First-principles data

compound & symmetry & theory & remark & total spin moment [μB/formula unit] \\
\hline
Bi$_{2}$NiTeO$_{8}$ & #65 & r²SCAN+U & - & 0.00 \\
Sr$_{2}$Rh$_{3}$Pb & #166 & r²SCAN & - & 0.00 \\
ZrTi$_{3}$Au$_{4}$ & #99 & r²SCAN & - & 0.00 \\
Fe$_{2}$I$_{5}$Br & #8 & HSE06 & another spin order may be lower & 10.0 \\